[HSE06 with spin–orbit coupling] junction between ZnS0.5625Te0.4375 and MgS0.8125Se0.125Te0.0625, coherently strained to (001)-oriented ZnSe0.9375Te0.0625: CBO (MgS0.8125Se0.125Te0.0625 − ZnS0.5625Te0.4375) = 0.147 eV, VBO (ZnS0.5625Te0.4375 − MgS0.8125Se0.125Te0.0625) = 1.220 eV, calculated Eg(ZnS0.5625Te0.4375) = 2.211 eV, calculated Eg(MgS0.8125Se0.125Te0.0625) = 3.579 eV